| crystal | symmetry | case | functional | remark | result |
|---|---|---|---|---|---|
| NiIr8 | No. 139 | - | r2SCAN | - | bulk modulus 358 GPa |
| cubic CaSiO3 perovskite | No. 221 | - | GW (G0W0@r²SCAN) | - | theoretical band gap 7.1 eV |
| BaZnPb | No. 194 | electrons as charge carriers | HSE06 + SOC | - | Seebeck coefficient at 900 K (doping 1e+18 per cm³) -45 μV/K; Seebeck coefficient at 900 K (doping 1e+19 per cm³) -46 μV/K; Seebeck coefficient at 900 K (doping 1e+20 per cm³) -58 μV/K; Seebeck coefficient at 900 K (doping 1e+21 per cm³) -95 μV/K |
| HfV5W2 | I4/mmm | - | PET-MAD-S 1.6 (machine-learned potential) | - | energy of formation 0.0 eV/atom |
| InSb | - | uniaxial [001] strain of +2.4% | r2SCAN | - | energy relative to the unstrained cell 2.461 meV/atom; uniaxial stress, positive in tension 0.982 GPa |
| SrTi2O5 | No. 5 | - | r2SCAN | signs depend on the cell's orientation | second-harmonic coefficient (d22) -11.6 pm/V; second-harmonic coefficient (d16) -2.30 pm/V; second-harmonic coefficient (d23) -2.05 pm/V; second-harmonic coefficient (d14) -0.06 pm/V |
| MnAuAl | No. 194 | - | r2SCAN | - | sizes of spin moments (with spin-orbit coupling, Mn) 4.01 μB |
| ε1-Cu3Ge | No. 59 | biaxial ε_∥ = +2%, (010) plane | PBEsol | - | lowest optical phonon at the zone centre (negative if imaginary) 96.38 cm⁻¹ |